crystal & symmetry & case & functional & remark & result \\
\hline
tetragonal Cu2GaBS4 & I-4, No. 82 & +4.5% strain applied along the [100] axis & HSE06 & - & lowest optical phonon frequency at Γ (imaginary shown as negative) 75.61 cm⁻¹ \\
tetragonal ordered MgSe0.2S0.8 & I4/mmm, No. 139 & interstitial S (S(i)), at the allowed chemical potentials that minimize its formation energy & r²SCAN with HSE06 band edges & - & E_form at the VBM (q = +2) 1.58 eV; E_form at the VBM (q = +1) 1.81 eV; E_form at the VBM (q = 0) 2.62 eV; E_form at the VBM (q = -1) 6.38 eV; E_form at the VBM (q = -2) 9.77 eV \\
monoclinic Rb2Ba3Cu2Sb2S10 & C2/m, No. 12 & - & r²SCAN+rVV10 & - & elastic modulus c46 -2.7 GPa \\
monoclinic TlInW2O8 & C2/c, No. 15 & - & r2SCAN & - & main component Vzz of the EFG tensor at Tl 2.63 ×10²¹ V/m²; ηQ(Tl) 0.82; main component Vzz of the EFG tensor at In 7.71 ×10²¹ V/m²; ηQ(In) 0.25; magnitude of the In quadrupole coupling constant 144 MHz; highest In NQR frequency 23.9 MHz \\
trigonal Na2Mg2Si2O7 & P-31m, No. 162 & - & GW (G₀W₀@r²SCAN) & - & calculated minimum direct energy gap 7.095 eV \\
indium phosphide & - & Zn-Be pair (Zn(In)–Be(In)) & HSE06 & shallow levels aren't counted & most negative thermodynamically stable charge state -2 e \\
cubic BaSrFeTaO6 & F-43m, No. 216 & - & PBE0 & not the ground state & G_Hill 98.04 GPa; polycrystalline Young's modulus (Hill) 247.7 GPa; highest Gamma-point phonon wavenumber of the calculated cell 843.1 cm⁻¹; highest spin magnetic moment among all atomic sites 4.207 Bohr magnetons; Poisson's ratio (Voigt–Reuss–Hill average) 0.263; polycrystalline longitudinal sound velocity 6.519 km/s \\
tetragonal copper(I) tetrabromoaluminate & P-42c, No. 112 & interstitial Cu (Cu(i)) & r²SCAN+rVV10 with HSE06 band edges & - & ZPL (h⁺ capture at q = -1) 2.49 eV; relaxation energy E_rel (hole capture, initial charge -1) 0.64 eV; mean phonon energy Eph for capture of a hole by the -1 charge state 22 meV; classical barrier for nonradiative hole capture in charge state -1 1.32 eV; PL band maximum ħω_max for radiative capture of a VBM hole in charge state -1 1.84 eV; PL FWHM (300 K, hole capture, initial charge -1) 0.44 eV \\
orthorhombic LaVSb3 & Pbcm, No. 57 & - & r²SCAN+rVV10 & - & shortest V–Sb distance 2.76 Å; nearest-neighbour Sb–Sb distance 3.06 Å; shortest La–Sb distance 3.31 Å \\
PbSnSeTe & R3m & - & PBEsol & without LO-TO splitting & maximum zone-center phonon frequency (no LO-TO splitting) 122 cm⁻¹ \\
rhombohedral B4PAs2Sb & R3m, No. 160 & - & LDA & doubtful: it includes the strain energy of another functional's geometry & heat of formation 0.05 eV atom⁻¹ \\
monoclinic MnAlTe4 & P2/m, No. 10 & - & r²SCAN+rVV10 & - & ρ 6.12 g/cc \\
4H-aluminum nitride & - & evaluated at temperature T = 600 K & r2SCAN & - & upper cut-off frequency enclosing 50% of the integrated spectral thermal conductivity κ(ω) 216 cm⁻¹; upper cut-off frequency enclosing 90% of the integrated spectral thermal conductivity κ(ω) 435 cm⁻¹ \\
orthorhombic lithium bismuthate & Pnna, No. 52 & - & HSE06 & - & cell volume per atom 12.1 Å3/atom \\
monoclinic EuSn(PO4)2 & C2/m, No. 12 & - & r2SCAN & - & mean Bader charge on europium atoms 1.73 e; mean Bader charge on tin atoms 2.72 e; mean Bader charge on phosphorus atoms 3.88 e; mean Bader charge on oxygen atoms -1.53 e \\
F-43m BN(110) on Cmcm MgTi2O5(001) & - & - & r²SCAN+rVV10 & - & separation work 1.85 J m-2; minimum distance across the interface d_min 1.48 Å; interfacial dipole 1.99 eV \\